Calculations on ZrAg [R-3m, rhombohedral] with DFT (r2SCAN) yield a conventional cell volume (hexagonal axes, 6 atoms) of 120.1 Å³.
With r2SCAN+rVV10, we obtain for yttrium iodide (YI3) [R-3, rhombohedral] a unit cell volume (hexagonal axes) of 1012 Å³, a number of atoms in the cell of 24 and a volume per atom of 42.17 Å³.